Calculated properties

Task: estimate the r²SCAN result for Al4AgSr3 in Pmmn.
Answer: E_above_hull 44 meV/atom, cohesive energy (E_coh) 3.08 eV/atom, total density of states (TDOS) at E_F 0.43 per eV per atom, Sommerfeld constant without mass enhancement 8.16 mJ/(mol K²) and density 3.45 g/cc

Q: What does r²SCAN give for Co3ScB in Pm-3m?
A: The E_above_hull is 97 meV/atom, the cohesive energy (E_coh) is 5.15 eV/atom, the total density of states (TDOS) at E_F is 0.31 per eV per atom, the Sommerfeld constant without mass enhancement is 3.65 mJ/(mol K²) and the density is 6.77 g/cc.

Q: What does r²SCAN give for Fe17Th2 in R-3m?
A: The E_above_hull is 13 meV/atom, the cohesive energy (E_coh) is 4.79 eV/atom, the total density of states (TDOS) at E_F is 0.63 per eV per atom, the Sommerfeld constant without mass enhancement is 28.1 mJ/(mol K²), the density is 8.75 g/cc and the formation energy with SOC is 0.003 eV/atom.

Task: estimate the PBEsol+DMFT result for the (100) surface of RuO2 in C2/m (6.9 Å film).
Answer: electronic heat capacity coefficient 10.899 mJ/(mol K²)